Calculated properties

Y₂ZnAlC (P4/mmm, #123)
functional: r2SCAN
density: 4.840 g/cm³
mean distance to the nearest neighbour: 2.411 Å
lattice constant a: 4.971 Å
lattice constant c: 3.918 Å
mean distance from the Zn site to its 22 nearest neighbours: 3.609 Å

CaPtOF₂ (Ama2, #40)
functional: r2SCAN
density: 6.96 g/cm³
energy above competing phases: 310 meV/atom
cohesive energy: 4.91 eV/atom

MnCrVO6 (P42nm)
functional: r2SCAN+U
density: 4.89 g/cm³
energy above competing phases: 42 meV/atom

Ti8Al4CN3 (P-3m1)
functional: r2SCAN+rVV10
density: 4.29 g/cm³
energy above competing phases: 3 meV/atom
cohesive energy: 5.97 eV/atom
states at Fermi level: 0.45 per eV per atom

V₃C (P6₃22, #182)
functional: r2SCAN
density: 5.86 g/cm³
energy above competing phases: 111 meV/atom
cohesive energy: 5.73 eV/atom
states at Fermi level: 0.76 per eV per atom

La3BiO2 (I4/mmm)
functional: r2SCAN
density: 7.60 g/cm³

glassy silicon magnesium oxide (Mg/(Si+Mg) = 0.41)
functional: r2SCAN+rVV10
remark: a learned potential made the glass
density: 2.655 g/cm³
Young's modulus: 88.776 GPa
mean coordination of the cations: 4.312
mean bond length: 1.805 Å
formation energy: -2.979 eV/atom

Sr₂Pd₃AgIn₄ (P4̄m2, #115)
functional: r2SCAN
density: 7.36 g/cm³